First-principles data

Calculations on P63/mmc Ru(10-11) on P63mc AlN(11-20) with r2SCAN+rVV10 (remark: this method failed a lab check: work of separation) yield an interfacial work of separation of 2.75 J/m².

With r2SCAN+rVV10, we obtain for ZnS(100) (F$\bar{4}$3m) on Tb$_2$O$_2$Te(102) (I4/mmm), fit 2 an interfacial work of separation of 1.01 J/m², a shortest nearest-neighbor distance across the interface of 1.97 Å and an interface dipole (ID) of 1.18 eV.

With r2SCAN+rVV10, we obtain for a Pd(111)/LaGaO$_3$(120) stack (remark: this method failed a lab check: a work of adhesion's change between two substrates) an interfacial work of separation of 1.40 J/m², a work of adhesion (capped at twice the metal surface energy) of 1.40 J/m² and a wetting angle of 105 °.

Calculations on LaSb(100) (Fm$\bar{3}$m) on HgI$_2$(001) (P4$_2$/nmc) with r2SCAN+rVV10 (remark: this method failed a lab check: work of separation) yield an interfacial work of separation of 0.507 J/m².

Calculations on BaMg$_2$As$_2$(0001) (P$\bar{3}$m1) on Nd$_2$O$_2$Te(101) (I4/mmm), fit 2 with r2SCAN+rVV10 yield an interfacial work of separation of 1.13 J/m², a shortest nearest-neighbor distance across the interface of 1.98 Å and an interface dipole (ID) of 1.87 eV.

With r2SCAN+rVV10, we obtain for AlAs(110) (F$\bar{4}$3m) on SiSe$_2$(010) (Ibam) an interfacial work of separation of 0.15 J/m², a shortest nearest-neighbor distance across the interface of 3.53 Å and an interface dipole (ID) of 0.14 eV.

Calculations on ZnTe(100) (F$\bar{4}$3m) on CaS(100) (Fm$\bar{3}$m) with r2SCAN+rVV10 yield an interfacial work of separation of 0.462 J/m², a shortest nearest-neighbor distance across the interface of 2.37 Å and an interface dipole (ID) of 1.49 eV.

With r2SCAN+rVV10, we obtain for PbF$_2$(110) (Fm$\bar{3}$m) on AgInSe$_2$(110) (I$\bar{4}$2d) an interfacial work of separation of 0.616 J/m², a shortest nearest-neighbor distance across the interface of 2.11 Å and an interface dipole (ID) of -0.914 eV.